First-principles data

* Sn7Ni2La3 (space group Cmmm, No. 65): r²SCAN energy above hull (E_hull) 54 meV per atom, energy of cohesion 4.27 eV/atom, density of states at the Fermi energy 0.36 per eV per atom, band value of the electronic specific heat coefficient 10.3 mJ/(mol K²), density 7.57 g/cc, energy of formation including the spin-orbit interaction -0.611 eV/atom
* ReNb2ZrS8 (space group P3m1, No. 156), +1.6% biaxial strain in the (0001) plane, other dimensions held: PBEsol+DMFT (remark: doubtful: the k-mesh, or the interpolation on it, may be too coarse) electronic specific heat coefficient 23.78 mJ/(mol K²)
* glaucochroite (MnCaSiO4): r2SCAN+U molar heat capacity at constant volume at 50 K 15.4 J/(mol K), molar heat capacity at constant volume at 100 K 51.1 J/(mol K), molar heat capacity at constant volume at 200 K 100.1 J/(mol K), molar heat capacity at constant volume at 298 K 126.0 J/(mol K), molar heat capacity at constant volume at 600 K 157.5 J/(mol K), molar heat capacity at constant volume at 1000 K 168.0 J/(mol K)
* Sn3GaIn2 (space group C2/m, No. 12): r²SCAN energy above hull (E_hull) 110 meV per atom, energy of cohesion 2.79 eV/atom, density of states at the Fermi energy 0.45 per eV per atom, band value of the electronic specific heat coefficient 6.42 mJ/(mol K²), density 6.82 g/cc, energy of formation including the spin-orbit interaction 0.110 eV/atom